Computed values

Compound; Space group; Case; Theory; Surface ionisation energy [eV]
PbO; P4/nmm; (001) surface; r2SCAN; 4.40
monoclinic Cu2ZnSiS4; Pc; (010) surface; r2SCAN; 5.25
tetragonal GaCrTeO6; P42nm; (110) surface, top layer 3 O, then Ga2Cr2Te2O6, from the bulk band edges; HSE06; 8.39
thortveitite-type Sc2Ge2O7; -; (110) surface, 15.4 Å slab; PBEsol; 7.32